orthorhombic Sr₃PbH₂ (space group Cmcm) by r2SCAN+rVV10 → volume of the conventional unit cell (Z = 4) 648.2 Å³, volume per atom 27.01 Å³
tetragonal SrGeN₂ (space group I-42d) by DFT-r2SCAN → volume of the unit cell 230.2 Å³, number of atoms in the cell 16